We ran r2SCAN+U on F16 Mn7 (#148) and found that its unit-cell volume (hexagonal axes) is 941.2 Å³ and its number of formula units Z is 3.
When half-Heusler MgCuSb (#216) is calculated with WC, the unit-cell volume is 239.9 Å³ and the number of atoms in the cell is 12.
When tetragonal calcium titanate is calculated with r²SCAN, the unit-cell volume (Z = 4) is 225.0 Å³.
We ran PBE+D3(BJ) on molybdenum tribromide (#193) and found that its unit-cell volume is 223.9 Å³, its number of formula units Z is 2 and its volume per atom is 27.99 Å³.
We ran r2SCAN+rVV10 on KNI (P21/c) and found that its unit-cell volume (12 atoms) is 476.5 Å³.
When Pt4AlGa (Pmc21) is calculated with SevenNet-l3i5 (machine-learned potential), the unit-cell volume (12 atoms) is 182.9 Å³.
We ran SOGGA11 on FrRb2NbTe4 (I-42m) and found that its unit-cell volume is 965.2 Å³ and its number of formula units Z is 2.
When Cl1 F1 Na2 (#123) is calculated with PBEsol, the unit-cell volume is 71.77 Å³ and the number of formula units Z is 1.
When Na2AgInF6 (R3) is calculated with HSE06, the unit-cell volume (hexagonal axes, 30 atoms) is 439.2 Å³.
When CsRb2CrO4 (I-42m) is calculated with r2SCAN+U, the unit-cell volume (Z = 2) is 343.2 Å³.
We ran r²SCAN on Fe2 Na1 Ni1 (#63) and found that its unit-cell volume (16 atoms) is 263.4 Å³ and its volume per atom is 16.46 Å³.
When η-Ta2N3 is calculated with r²SCAN, the unit-cell volume is 199.0 Å³ and the number of atoms in the cell is 20.
When Be1 Mn3 Nb2 (#194) is calculated with r²SCAN, the unit-cell volume (Z = 2) is 163.4 Å³.
We ran PBEsol on C2 Fe3 Ni3 Zn2 (#69) and found that its unit-cell volume (Z = 4) is 410.3 Å³ and its volume per atom is 10.26 Å³.
When Sr2Pd2Ga (Fdd2) is calculated with PET-OMAD-S (machine-learned potential), the unit-cell volume (40 atoms) is 936.3 Å³ and the volume per atom is 23.41 Å³.
We ran r²SCAN on Dy1 In3 O6 (#24) and found that its unit-cell volume (Z = 8) is 1085 Å³.